Calculated properties

- GeTe4Zn2 in I-42m: r²SCAN+rVV10 conduction-band effective mass parallel to the ab plane 0.44 m0, electron effective mass along [001] 0.57 m0
- RaSi7P10 in P1: r²SCAN electron effective mass at 15° from [01−1] 0.25 m0, electron effective mass at 13° from [011] 0.39 m0, effective electron mass at 12° to the a* axis 1.1 m0
- SrIn2S4 (strontium indium sulfide) in Cccm: r²SCAN+rVV10 electron effective mass along the a axis 0.20 m0, electron effective mass along [001] 0.42 m0, electron effective mass me* along the b direction 0.44 m0
- monoclinic lutetium oxyfluoride: r²SCAN electron effective mass me* along the b direction 0.44 m0, electron effective mass at 10° from [10−1] 0.47 m0, electron effective mass at 9° from [101] 0.52 m0
- BrLuTe in Pmmn: r²SCAN+rVV10 electron effective mass me* along the b direction 0.67 m0, electron effective mass along the a axis 0.78 m0, electron effective mass along [001] 1.3 m0
- CuF8H2Rb in C2/m: r²SCAN electron effective mass me* along the b direction 5.0 m0, electron effective mass along the a axis 8.4 m0
- Ba2O6PaTl3 in C2/m: r²SCAN effective mass of electrons at an angle of 10° to the crystallographic a axis 0.32 m0, electron effective mass in a direction tilted 10 degrees from the perpendicular to the ab plane 1.1 m0, electron effective mass me* along the b direction 1.5 m0
- Br5PuRb in C2/c: r²SCAN+rVV10 electron effective mass at 3° from [101] 6.3 m0, electron effective mass me* along the b direction 19 m0
- C14H16CdN2O6S in C2/c: r²SCAN+rVV10 electron effective mass at 4° from [10−1] 3.2 m0, electron effective mass me* along the b direction 5.2 m0, electron effective mass in a direction tilted 24 degrees from the perpendicular to the ab plane 21 m0
- Br2GdO2Sb in P4mm: r²SCAN+rVV10 conduction-band effective mass parallel to the ab plane 0.26 m0, electron effective mass along [001] 0.48 m0
- Lu2Ti2O5Se2 in I4/mmm: r²SCAN conduction-band effective mass parallel to the ab plane 0.61 m0
- B2BaS4 in R-3c: r²SCAN+rVV10 conduction-band effective mass parallel to the ab plane 3.0 m0, electron effective mass along [001] 1.5 m0
- Br2In2O5Ra3 in I4/mmm: r²SCAN conduction-band effective mass parallel to the ab plane 0.23 m0, electron effective mass along [001] 0.44 m0
- Ba3Eu2N6Si2 in C2/c: r²SCAN effective mass of electrons at an angle of 22° to the crystallographic a axis 1.1 m0, electron effective mass at 8° from [101] 1.8 m0, electron effective mass me* along the b direction 2.5 m0
- TaO2 (tantalum dioxide) in P2_1/c: r²SCAN electron effective mass me* along the b direction 0.42 m0, effective mass of electrons at an angle of 18° to the crystallographic a axis 0.44 m0, electron effective mass in a direction tilted 18 degrees from the perpendicular to the ab plane 1.0 m0
- AuClCs2 in Cmcm: r²SCAN+rVV10 electron effective mass along [001] 0.41 m0, electron effective mass along the a axis 0.61 m0, electron effective mass me* along the b direction 35 m0
- CuK2O6Pt2 in C2/m: r²SCAN electron effective mass along the a axis 21 m0, electron effective mass me* along the b direction 29 m0
- TlF (thallium fluoride) in P4/nmm: r²SCAN+rVV10 conduction-band effective mass parallel to the ab plane 0.31 m0, electron effective mass along [001] 0.51 m0
- FPS3 in Pc: r²SCAN+rVV10 electron effective mass at 3° from [101] 1.2 m0, electron effective mass me* along the b direction 1.9 m0, electron effective mass at 2° from [10−1] 8.1 m0
- K3Se6TlU2 in C2/m: r²SCAN+rVV10 electron effective mass me* along the b direction 13 m0
- Cs3O8TlV2 in P-3m1: r²SCAN conduction-band effective mass parallel to the ab plane 7.1 m0
- PbGeF6 in R-3: r²SCAN conduction-band effective mass parallel to the ab plane 0.74 m0, electron effective mass along [001] 0.86 m0
- Na3GaF6 (sodium hexafluorogallate) in R-3: r²SCAN conduction-band effective mass parallel to the ab plane 0.58 m0, electron effective mass along [001] 0.57 m0
- Ba2SrMoO6 in I4/m: r²SCAN conduction-band effective mass parallel to the ab plane 1.2 m0, electron effective mass along [001] 0.75 m0